Computed values

interstitial H at the interface of Al(001) with As-terminated GaAs(001), at a coverage of 1.56 × 10¹⁴ atoms cm⁻² by HSE06 (remark: an idealized interface; the same calculation in r2SCAN failed its lab check on Si and Ge) => interstitial site energy in the bulk-like region of GaAs, referenced to the main interfacial site 1.88 eV, ΔE (main interface site → interfacial interstitial site) 0.00 eV, ΔE (main interface site → interstitial site in Al interior) 0.62 eV
Pt-for-Ni substitution at the NiSi₂/Si interface, NiSi₂(110) ∥ Si(110), at a coverage of 1.59 × 10¹⁴ atoms cm⁻² by HSE06 (remark: another sort of site lies lower; an idealized interface; the same calculation in r2SCAN failed its lab check) => E(Si site, 1st atomic layer of Si) − E(main interface site) 0.03 eV, total energy with the impurity replacing Ni in the first atomic layer of NiSi₂ minus that with it at the main interface site 0.00 eV, ΔE (substituting for Ni in bulk NiSi₂, relative to the main interface site) 0.30 eV